DFT results

orthorhombic V10Re3Fe3Sb2 (Pmm2, no. 25) | DFT-r2SCAN | conventional cell volume (Z = 1): 268.0 Å³